DFT results

| Compound | Symmetry | Theory | Result |
|---|---|---|---|
| Ca3SbAs | Pmmn | r2SCAN+rVV10 | pressure coefficient of the highest-frequency mode 6.1 cm-1/GPa; Grüneisen constant of the highest-frequency vibration 0.99; minimum phonon Gruneisen parameter with a low-frequency cutoff of 50 cm-1 0.5; bulk modulus (K) 42 GPa |
| Ta5Au | Cmmm | DFT-r2SCAN | orbital-resolved DOS at E_F for Ta 5d (eV⁻¹ per Ta atom) 0.84; orbital-resolved DOS at E_F for Au 5d (eV⁻¹ per Au atom) 0.20 |